DFT results

r²SCAN+U+rVV10 predicts that Cs$_2$CuVCl$_6$ (space group P$\bar{3}$m1) has an electron effective mass of 2.50 m_e. HSE predicts that Cu$_2$SiS$_3$ (space group Imm2) has an electron effective mass of 0.41 m_e. r²SCAN gives Sr$_2$Ca$_2$SbBiSe (space group I4mm) an electron effective mass of 0.29 m_e. r²SCAN+rVV10 predicts that MgCd$_3$Te$_4$ (space group Amm2) has an electron effective mass of 0.13 m_e.